DFT results

According to r²SCAN, a (10-11)-oriented Y2MnIr3 surface (P6_3/mmc, no. 194) has a surface energy of 1.87 J m⁻². According to r²SCAN + spin-orbit coupling, BiAl2S4 (P4/nnc) has a Seebeck coefficient S<sub>c</sub> of the undoped material at 900 K of 616 uV/K.